bixbyite In2O3: theory against experiment

Formation energy
- calculated, DFT (LDA): -1.882 eV/atom
- calculated, PBE0: -1.657 eV/atom
- calculated, r2SCAN+D3(BJ)-ATM: -1.889 eV/atom
- calculated, rVV10: -1.726 eV/atom
- calculated, r2SCAN+D3: -1.889 eV/atom
- calculated, DFT (PBE): -1.561 eV/atom
- calculated, DFT (PBEsol): -1.65 eV/atom
- calculated, DFT (r2SCAN): -1.851 eV/atom
- calculated, BEEF-vdW, with its ensemble's spread: -1.578 eV/atom
- calculated, SevenNet-l3i5 (machine-learned potential): -1.587 eV/atom
- calculated, B3LYP: -1.684 eV/atom
- calculated, PBE+D3: -1.632 eV/atom
- calculated, PET-MAD (a learned potential that was trained on r2SCAN), at its own relaxed structure and not DFT's: -1.855 eV/atom
- calculated, hybrid DFT (HSE06): -1.633 eV/atom
- lab: -925.79 kJ/mol, or -1.919 eV/atom (formation enthalpy, cubic, 298.15 K)

Electron mass
- calculated, DFT (LDA): 0.146 m_e
- calculated, DFT (PBEsol): 0.167 m_e
- calculated, mBJ: 0.297 m_e
- calculated, r2SCAN, without spin-orbit coupling, over all directions: 0.21 m_e
- calculated, DFT (PBE): 0.158 m_e
- calculated, DFT (r2SCAN): 0.199 m_e
- lab: 0.3 m_e (density-of-states)

Electronic dielectric constant
- calculated, DFT (PBEsol): 4.92
- calculated, r2SCAN+D3: 4.3
- calculated, revPBE: 5.04
- calculated, r2SCAN with independent particles and r2SCAN's gap, on the r2SCAN structure: 4.31
- calculated, HSEsol: 4.02
- calculated, HSE06, on the structure from r2SCAN+rVV10: 4.02
- calculated, revPBE+D3: 4.85
- calculated, DFT (r2SCAN): 4.32
- calculated, DFT (LDA): 4.79
- calculated, hybrid DFT (HSE06): 4.02
- calculated, r2SCAN with independent particles and HSE06's gap, on the r2SCAN structure: 3.96
- calculated, DFT (PBE): 5.01
- calculated, HSE06+D3: 3.98
- calculated, PBE0: 4.01
- lab: 4.5
- lab: 4.08 (single crystal)
- lab: 3.95